DFT results

[r²SCAN] VMg2O3 [P-3m1]: net magnetic moment μ = 0.0 μ_B/atom